Calculated properties

HfTi2Al3 [Cmmm] / DFT-r2SCAN / mean Bader charge (Hf): 0.53 e / mean Bader charge (Ti): 0.81 e / mean Bader charge (Al): -0.72 e
orthorhombic AgNiSbS3 [No. 19] / DFT-r2SCAN / mean Bader charge (Ag): 0.44 e / mean Bader charge (Ni): 0.56 e / mean Bader charge (Sb): 1.18 e / mean Bader charge (S): -0.73 e
orthorhombic Rb2ZrSe3 [No. 63] / r2SCAN+rVV10 / mean Bader charge (Rb): 0.82 e / mean Bader charge (Zr): 1.97 e / mean Bader charge (Se): -1.20 e
orthorhombic CoTiS2 [No. 62] / DFT-r2SCAN / mean Bader charge (Co): 0.28 e / mean Bader charge (Ti): 1.63 e / mean Bader charge (S): -0.95 e
CaPd2Al [Pmmn] / DFT-r2SCAN / mean Bader charge (Ca): 1.43 e / mean Bader charge (Pd): -1.49 e / mean Bader charge (Al): 1.56 e
tetragonal Cs4Ge3Br10 [No. 139] / r2SCAN+rVV10 / mean Bader charge (Cs): 0.86 e / mean Bader charge (Ge): 0.99 e / mean Bader charge (Br): -0.64 e
monoclinic Ag6TeSe2 [No. 15] / DFT-r2SCAN / mean Bader charge (Ag): 0.26 e / mean Bader charge (Te): -0.38 e / mean Bader charge (Se): -0.59 e
hexagonal CaMg3Ag2 [No. 191] / DFT-r2SCAN / mean Bader charge (Ca): 1.40 e / mean Bader charge (Mg): 1.20 e / mean Bader charge (Ag): -2.50 e
Ca3Ir [Pnma] / DFT-r2SCAN / mean Bader charge (Ca): 1.13 e / mean Bader charge (Ir): -3.39 e
hexagonal Zr2BBi [No. 194] / DFT-r2SCAN / mean Bader charge (Zr): 1.53 e / mean Bader charge (B): -2.14 e / mean Bader charge (Bi): -0.92 e
orthorhombic Fe2(O2)F5 [No. 74] / r2SCAN+U / mean Bader charge (Fe): 1.98 e / mean Bader charge (O): -0.12 e / mean Bader charge (F): -0.74 e
rhombohedral K3CrNp3S8 [No. 166] / r2SCAN+rVV10 / mean Bader charge (K): 0.81 e / mean Bader charge (Cr): 1.41 e / mean Bader charge (Np): 1.94 e / mean Bader charge (S): -1.21 e
rhombohedral TlPuBr6 [No. 148] / r2SCAN+rVV10 / mean Bader charge (Tl): 0.78 e / mean Bader charge (Pu): 2.04 e / mean Bader charge (Br): -0.47 e
C14H19BF2O3 [P-1] / r2SCAN+rVV10 / mean Bader charge (C): 0.20 e / mean Bader charge (H): 0.02 e / mean Bader charge (B): 2.48 e / mean Bader charge (O): -1.29 e / mean Bader charge (F): -0.86 e
TbCu2Ge2 [I4/mmm] / DFT-r2SCAN / mean Bader charge (Tb): 1.60 e / mean Bader charge (Cu): -0.16 e / mean Bader charge (Ge): -0.65 e
Na2LaBiO4 [P2/m] / DFT-r2SCAN / mean Bader charge (Na): 0.87 e / mean Bader charge (La): 2.03 e / mean Bader charge (Bi): 1.77 e / mean Bader charge (O): -1.38 e
triclinic C13H6F4I2N2S [No. 2] / r2SCAN+rVV10 / mean Bader charge (C): 0.29 e / mean Bader charge (H): 0.21 e / mean Bader charge (N): -1.33 e / mean Bader charge (S): -0.11 e / mean Bader charge (I): 0.22 e / mean Bader charge (F): -0.68 e
rhombohedral Ba6Pt2Se [No. 146] / DFT-r2SCAN / mean Bader charge (Ba): 0.91 e / mean Bader charge (Pt): -1.97 e / mean Bader charge (Se): -1.52 e
orthorhombic iron(III) titanate (Fe2TiO5) [No. 36] / r2SCAN+U / mean Bader charge (Fe): 1.93 e / mean Bader charge (Ti): 2.39 e / mean Bader charge (O): -1.25 e
monoclinic Sr2Hf3S8 [No. 12] / r2SCAN+rVV10 / mean Bader charge (Sr): 1.57 e / mean Bader charge (Hf): 2.27 e / mean Bader charge (S): -1.25 e
monoclinic C9H16N3O2P [No. 4] / r2SCAN+rVV10 / mean Bader charge (C): 0.40 e / mean Bader charge (H): 0.06 e / mean Bader charge (P): 1.50 e / mean Bader charge (O): -1.25 e / mean Bader charge (N): -1.20 e
monoclinic CrMo2Te2Se4 [No. 7] / r2SCAN+rVV10 / mean Bader charge (Cr): 0.84 e / mean Bader charge (Mo): 1.08 e / mean Bader charge (Te): -0.41 e / mean Bader charge (Se): -0.55 e
monoclinic MnNi3Cu4 [No. 12] / DFT-r2SCAN / mean Bader charge (Mn): 0.60 e / mean Bader charge (Ni): -0.21 e / mean Bader charge (Cu): 0.01 e
triclinic MnSeO4·5H2O [No. 2] / r2SCAN+U+rVV10 / mean Bader charge (Mn): 1.63 e / mean Bader charge (H): 0.64 e / mean Bader charge (Se): 2.97 e / mean Bader charge (O): -1.22 e